Compound; Symmetry; Case; Theory; Computed lowest direct band-gap energy E_dir [eV]
Cl2F2La2Se; R-3m; +2.4% uniaxial strain along [1-100], other dimensions held; DD-r²SCANH+SOC; 4.617
beta-lithium nitride; P63/mmc; -; BLYP; 2.486